tetragonal MgNi₂Ge₂ (I4/mmm); Meep, on r2SCAN; WGP ER (λ = 248 nm): 24.3 dB; wire-grid polarizer transmittance at 248 nm: 45 %